Computed values

PET-OMat-S (machine-learned potential) run on Y3CuO (space group P4/mbm, no. 127) finished: conventional cell volume (Z = 2) = 205.7 Å³
MS-B86bl run on PbHfO3 (space group R3m, no. 160) finished: conventional cell volume (hexagonal axes) = 217.2 Å³, number of formula units Z = 3
PET-OMat-S (machine-learned potential) run on Pd4In3Sn3 (space group P3m1, no. 156) finished: conventional cell volume = 221.2 Å³, number of atoms in the cell = 10, volume per atom = 22.12 Å³
PBEsol run on MoFe2Al (space group Fm-3m, no. 225) finished: conventional cell volume = 194.4 Å³, number of formula units Z = 4
r2SCAN run on MgTl2SiTe2Se2 (space group C2, no. 5) finished: conventional cell volume = 482.3 Å³, number of atoms in the cell = 16
SevenNet-l3i5+D3(BJ) (machine-learned potential) run on TiYLu2O6 (space group R32, no. 155) finished: conventional cell volume (hexagonal axes, Z = 3) = 401.6 Å³
r2SCAN run on CoAlSi (space group F-43m, no. 216) finished: conventional cell volume (12 atoms) = 162.2 Å³, volume per atom = 13.52 Å³
PET-OMAD-S (machine-learned potential) run on Cd2MgSSe2 (space group P-3m1, no. 164) finished: conventional cell volume = 124.8 Å³, number of atoms in the cell = 6
BLYP run on KLaTi2O6 (space group Fm-3m, no. 225) finished: conventional cell volume (Z = 4) = 501.7 Å³
r2SCAN run on Sc2Bi (space group P4/nmm, no. 129) finished: conventional cell volume = 147.4 Å³, number of atoms in the cell = 6, volume per atom = 24.56 Å³
PET-MAD-S 1.6 (machine-learned potential) run on ordered BeZnTe1.5Se0.5 (space group C2, no. 5) finished: conventional cell volume = 382.9 Å³, number of atoms in the cell = 16, volume per atom = 23.93 Å³
r²SCAN+rVV10 run on AuS2Br2 (space group P-1, no. 2) finished: conventional cell volume (10 atoms) = 274.7 Å³